Simulation summary

Task: estimate the r²SCAN result for CsSbO(OH)4 (P-1).
Answer: Cv(50 K) 42 J/(mol K), Cv(100 K) 76 J/(mol K), Cv(200 K) 128 J/(mol K), Cv(298 K) 162 J/(mol K), Cv(600 K) 211 J/(mol K) and Cv(1000 K) 234 J/(mol K)